Calculated properties

When tetragonal CdTe in P42/mnm, #136 is calculated with r²SCAN, the cell volume (8 atoms) is 297.0 Å³.
We ran PBE+D3(BJ) on monoclinic In4Te2SeS in Pm, #6 and found that its cell volume is 247.7 Å³, its number of formula units Z is 1 and its volume per atom is 30.96 Å³.
When tetragonal K2OsBr6 in I4/mmm, #139 is calculated with r²SCAN+rVV10, the cell volume is 535.9 Å³ and the number of atoms in the cell is 18.
When β-CoAl is calculated with LDA, the cell volume (Z = 1) is 21.95 Å³.
We ran HSE on orthorhombic Co2Ni2InSnSb2 in Pmm2, #25 and found that its cell volume (Z = 1) is 133.5 Å³.
We ran GGA-PBEsol on SrMg5As4 in P-3m1 and found that its cell volume (10 atoms) is 227.9 Å³.
When cubic SnTe in P213, #198 is calculated with r²SCAN+rVV10, the cell volume (Z = 32) is 2099 Å³.
When Si is calculated with r²SCAN, the cell volume is 161.4 Å³ and the number of atoms in the cell is 8.
We ran SevenNet-0 (machine-learned potential) on trigonal MnVSb2 in P-3m1, #164 and found that its cell volume (Z = 1) is 81.54 Å³.
When NaAgHgGeSSe3 in P1 is calculated with HSE, the cell volume (8 atoms) is 214.6 Å³.
When tetragonal FePt5I12 in I-4m2, #119 is calculated with r²SCAN+rVV10, the cell volume (Z = 2) is 1309 Å³.
When rhombohedral La3Au3SbAs2H3 in R3, #146 is calculated with vdW-DF2, the cell volume (hexagonal axes, Z = 3) is 793.2 Å³.
When β-PbO in Pbcm, #57 is calculated with rev-vdW-DF2, the cell volume (Z = 4) is 157.2 Å³ and the volume per atom is 19.65 Å³.
We ran r²SCAN on hexagonal Pd12Zr2GeSi3 in P-6, #174 and found that its cell volume is 272.2 Å³, its number of formula units Z is 1 and its volume per atom is 15.12 Å³.
We ran optB86b-vdW on tetragonal HfTe in P4/nmm, #129 and found that its cell volume is 97.08 Å³, its number of formula units Z is 2 and its volume per atom is 24.27 Å³.
We ran r²SCAN on orthorhombic Ca3PdSi3 in Cmcm, #63 and found that its cell volume is 599.8 Å³, its number of formula units Z is 4 and its volume per atom is 21.42 Å³.
When tetragonal SrCaCr2O4 in I4/mmm, #139 is calculated with SevenNet-0 (machine-learned potential) (remark: not the ground state), the cell volume is 219.4 Å³ and the number of formula units Z is 2.
When orthorhombic NbCr2C2N in Amm2, #38 is calculated with HSE, the cell volume (Z = 2) is 107.4 Å³.
When AlB7As8 in Fmm2 is calculated with r²SCAN+D3(BJ), the cell volume (Z = 4) is 1234 Å³ and the volume per atom is 19.28 Å³.
We ran r²SCAN+rVV10 on CsCrH3 in I4/mcm and found that its cell volume is 318.2 Å³ and its number of atoms in the cell is 20.
We ran LDA on BaCO3 in Ama2 and found that its cell volume is 292.2 Å³ and its number of atoms in the cell is 20.
We ran r²SCAN on rhombohedral Li6Sr2PbO6 in R-3, #148 and found that its cell volume (hexagonal axes, Z = 3) is 540.9 Å³.
We ran GGA-PBEsol on triclinic Au2HPS4 in P1, #1 and found that its cell volume is 173.7 Å³ and its number of atoms in the cell is 8.
We ran HSEsol on Ti2Mg in C2/m and found that its cell volume is 109.9 Å³, its number of atoms in the cell is 6 and its volume per atom is 18.32 Å³.
We ran GGA-PBEsol on Al3GaSb4O16 in C2 and found that its cell volume is 494.1 Å³ and its number of atoms in the cell is 48.
We ran r²SCAN, at 300 K with vibrations on orthorhombic PbHfO3 in Pbam, #55 and found that its cell volume is 568.0 Å³ and its number of atoms in the cell is 40.
We ran r²SCAN on orthorhombic Li8Mg3Zn3S10 in Pmm2, #25 and found that its cell volume is 435.6 Å³ and its number of atoms in the cell is 24.
When monoclinic Ag2ZnAl2S5 in Cm, #8 is calculated with PET-MAD-S 1.6 (machine-learned potential), the cell volume is 417.8 Å³ and the number of atoms in the cell is 20.
We ran rev-vdW-DF2 on orthorhombic AuBrF in Ibam, #72 and found that its cell volume (Z = 8) is 535.0 Å³.
When hexagonal CuCoNi2 in P-6m2, #187 is calculated with PET-OMat-S (machine-learned potential), the cell volume is 44.15 Å³ and the number of formula units Z is 1.
We ran r²SCAN+rVV10 on orthorhombic Cs2SiP2 in Ibam, #72 and found that its cell volume is 646.0 Å³ and its number of formula units Z is 4.
When hexagonal Ho2Ga3Si in P6/mmm, #191 is calculated with r²SCAN, the cell volume is 236.8 Å³, the number of atoms in the cell is 12 and the volume per atom is 19.73 Å³.